{"formula": "LiSc3Br8", "sg": "R-3m", "xc": "r²SCAN+rVV10", "volume of the unit cell (hexagonal axes, 36 atoms) [Å³]": 961.9}